{"compound": "orthorhombic BaO5Si2", "method": "r2SCAN", "square root of the a-axis mean-square displacement of O at 298 K [Å]": 0.126, "u_rms(O) along b at 298 K [Å]": 0.127, "r.m.s. amplitude of thermal vibration of O along the c-axis at T = 298 K [Å]": 0.140}
{"compound": "GaLiO8V4", "space_group": "I-4", "method": "r2SCAN+U", "r.m.s. amplitude of thermal vibration of O along the c-axis at T = 298 K [Å]": 0.069, "O RMS displacement ⊥ c at 298 K [Å]": 0.070}
{"compound": "tetragonal P2Zn3", "method": "r2SCAN", "r.m.s. amplitude of thermal vibration of Zn along the c-axis at T = 298 K [Å]": 0.133, "Zn RMS displacement ⊥ c at 298 K [Å]": 0.135, "r.m.s. amplitude of thermal vibration of P along the c-axis at T = 298 K [Å]": 0.098, "P RMS displacement ⊥ c at 298 K [Å]": 0.099}
{"compound": "FeB-type BHf", "method": "r2SCAN", "square root of the a-axis mean-square displacement of Hf at 298 K [Å]": 0.049, "u_rms(Hf) along b at 298 K [Å]": 0.049, "r.m.s. amplitude of thermal vibration of Hf along the c-axis at T = 298 K [Å]": 0.049, "square root of the a-axis mean-square displacement of B at 298 K [Å]": 0.064, "u_rms(B) along b at 298 K [Å]": 0.062, "r.m.s. amplitude of thermal vibration of B along the c-axis at T = 298 K [Å]": 0.071}
{"compound": "Ca2GaO6Sb", "space_group": "P2_1/c", "method": "r2SCAN", "square root of the a-axis mean-square displacement of Ca at 298 K [Å]": 0.078, "u_rms(Ca) along b at 298 K [Å]": 0.078, "r.m.s. amplitude of thermal vibration of Ca along the c-axis at T = 298 K [Å]": 0.080, "square root of the a-axis mean-square displacement of Ga at 298 K [Å]": 0.061, "u_rms(Ga) along b at 298 K [Å]": 0.060, "r.m.s. amplitude of thermal vibration of Ga along the c-axis at T = 298 K [Å]": 0.059}
{"compound": "Ca2GaO6Pt", "space_group": "P2_1/c", "method": "r2SCAN", "square root of the a-axis mean-square displacement of Ga at 298 K [Å]": 0.064, "u_rms(Ga) along b at 298 K [Å]": 0.064, "r.m.s. amplitude of thermal vibration of Ga along the c-axis at T = 298 K [Å]": 0.063, "square root of the a-axis mean-square displacement of O at 298 K [Å]": 0.077, "u_rms(O) along b at 298 K [Å]": 0.079, "r.m.s. amplitude of thermal vibration of O along the c-axis at T = 298 K [Å]": 0.078}
{"compound": "weberite-type Dy3O7Ta", "space_group": "C222_1", "method": "r2SCAN", "square root of the a-axis mean-square displacement of Dy at 298 K [Å]": 0.072, "u_rms(Dy) along b at 298 K [Å]": 0.069, "r.m.s. amplitude of thermal vibration of Dy along the c-axis at T = 298 K [Å]": 0.065, "square root of the a-axis mean-square displacement of Ta at 298 K [Å]": 0.064, "u_rms(Ta) along b at 298 K [Å]": 0.054, "r.m.s. amplitude of thermal vibration of Ta along the c-axis at T = 298 K [Å]": 0.055}
{"compound": "RbPd2F5", "space_group": "Imma", "method": "r2SCAN", "square root of the a-axis mean-square displacement of F at 298 K [Å]": 0.155, "u_rms(F) along b at 298 K [Å]": 0.144, "r.m.s. amplitude of thermal vibration of F along the c-axis at T = 298 K [Å]": 0.157}
{"compound": "CuMnO3", "space_group": "P-1", "method": "r2SCAN+U", "square root of the a-axis mean-square displacement of Cu at 298 K [Å]": 0.068, "u_rms(Cu) along b at 298 K [Å]": 0.067, "r.m.s. amplitude of thermal vibration of Cu along the c-axis at T = 298 K [Å]": 0.063, "square root of the a-axis mean-square displacement of Mn at 298 K [Å]": 0.053, "u_rms(Mn) along b at 298 K [Å]": 0.054, "r.m.s. amplitude of thermal vibration of Mn along the c-axis at T = 298 K [Å]": 0.057}
{"compound": "B33 NiTi", "space_group": "Cmcm", "method": "r2SCAN", "square root of the a-axis mean-square displacement of Ti at 298 K [Å]": 0.075, "u_rms(Ti) along b at 298 K [Å]": 0.078, "r.m.s. amplitude of thermal vibration of Ti along the c-axis at T = 298 K [Å]": 0.082, "square root of the a-axis mean-square displacement of Ni at 298 K [Å]": 0.098, "u_rms(Ni) along b at 298 K [Å]": 0.078, "r.m.s. amplitude of thermal vibration of Ni along the c-axis at T = 298 K [Å]": 0.069}
{"compound": "Ag6O4Sr", "space_group": "Pnna", "method": "r2SCAN", "square root of the a-axis mean-square displacement of O at 298 K [Å]": 0.134, "u_rms(O) along b at 298 K [Å]": 0.125, "r.m.s. amplitude of thermal vibration of O along the c-axis at T = 298 K [Å]": 0.127}
{"compound": "IrNbS4", "space_group": "Pmn2_1", "method": "r2SCAN+rVV10", "square root of the a-axis mean-square displacement of S at 298 K [Å]": 0.073, "u_rms(S) along b at 298 K [Å]": 0.082, "r.m.s. amplitude of thermal vibration of S along the c-axis at T = 298 K [Å]": 0.087}